{"formula": "Cu2Ca5", "sg": "C2/c, monoclinic", "xc": "DFT-r2SCAN", "mean Bader basin volume V_Bader of Ca [Å3]": 20.6, "mean Bader basin volume V_Bader of Cu [Å3]": 57.5}
{"formula": "Cu3K2P4O12F4", "sg": "P2_1/c, monoclinic", "xc": "r2SCAN+U", "mean Bader basin volume V_Bader of K [Å3]": 19.0, "mean Bader basin volume V_Bader of Cu [Å3]": 10.3, "mean Bader basin volume V_Bader of P [Å3]": 2.8, "mean Bader basin volume V_Bader of O [Å3]": 15.0, "mean Bader basin volume V_Bader of F [Å3]": 15.0}